crystal, space group, functional, result
orthorhombic Ca2GeAs2, "Cmc21, orthorhombic", DFT-PBEsol, conventional cell volume 474.3 Å³; number of formula units Z 4
3R-CuAlO2, -, PET-OMat-S (machine-learned potential), "conventional cell volume (hexagonal axes, Z = 3) 122.4 Å³; volume per atom 10.20 Å³"
cubic Ga4SnS4, "Pa-3, cubic", r2SCAN+rVV10, conventional cell volume 1588 Å³; number of atoms in the cell 72; volume per atom 22.06 Å³
orthorhombic TaGe2, "Pnma, orthorhombic", DFT (LDA), conventional cell volume (12 atoms) 194.6 Å³
α-Ta2C, -, DFT-PBEsol, conventional cell volume (3 atoms) 40.90 Å³
tetragonal Zr4LiZn3, "P4/mmm, tetragonal", DFT-PBEsol, conventional cell volume 143.2 Å³; number of formula units Z 1
orthorhombic Sc2HfSe4, "Cmmm, orthorhombic", SevenNet-0 (machine-learned potential), conventional cell volume (14 atoms) 317.3 Å³
HfTaMo2Ge2, P4mm, MS-B86bl, conventional cell volume 99.62 Å³; number of formula units Z 1